According to r2SCAN, Sc3B4C (Cm) has a V/N of 10.6 A^3/atom. According to SevenNet-l3i5 (machine-learned potential), monoclinic Ag1 Al1 S1 Te1 (#9) (ordered P1 structure with 67% unlike-atom pairs) has a V/N of 26.2 A^3/atom.